* LaBiRu2O6 (#146), V_Ru^{0} defect (site 2 of 2), 30-atom host supercell, chemical potentials taken from the elemental phases: r2SCAN (remark: doubtful: the cell, or its vacuum, may be too small for this result) defect formation energy -0.1 eV
* In2Ga2Al3Sb7 (P1), neutral Ga-on-In antisite (site 1 of 2), 28-atom cell, from the pure elements: PBEsol defect formation energy -0.1 eV
* In4Al4P7As (Pm), neutral In vacancy (site 3 of 4), 32-atom cell, from the pure elements: PBEsol defect formation energy 3.6 eV
* BiInTe (Pnma), neutral Te vacancy, Te-rich: r2SCAN+rVV10 defect formation energy 2.2 eV
* TiN, V_Ti^{0} defect, Ti-rich: r2SCAN defect formation energy 3.0 eV
* Sc2AgGa (#225), V_Ga^{0} defect, Ga-rich: r2SCAN defect formation energy 2.7 eV
* LaHfP2 (R-3m), neutral B interstitial, 28-atom cell, from the pure elements: TM (remark: doubtful: it includes the strain energy of another functional's geometry) defect formation energy 1.5 eV
* Ca3Ni6Cu2Al (#12), V_Cu^{0} defect, 36-atom host supercell, chemical potentials taken from the elemental phases: HSE06 (remark: doubtful: it includes the strain energy of another functional's geometry) defect formation energy 1.0 eV
* HfTiNi2Cu2Ga2 (#115), V_Cu^{0} defect, 32-atom host supercell, chemical potentials taken from the elemental phases: r2SCAN defect formation energy 0.1 eV
* InZr3N5 (#63), V_N^{0} defect, N-rich: r2SCAN defect formation energy 1.6 eV
* CaPt3Cu2 (#191), Ca_Cu^{0} defect, 36-atom host supercell, chemical potentials taken from the elemental phases: SevenNet-l3i5 (machine-learned potential) defect formation energy -0.1 eV
* diaspore (AlO(OH)), V_H^{0} defect, H-rich: r2SCAN defect formation energy 3.1 eV